Calculated properties

| Crystal | Symmetry | Method | Principal refractive index at 589 nm (17° from a) | n (λ = 589 nm, E at 22° to b) | Refractive index at 589 nm approximately along c* |
|---|---|---|---|---|---|
| NaPb2AlF8 | P-1, #2 | r²SCAN shifted to the HSE06 gap | 1.60 | 1.61 | 1.64 |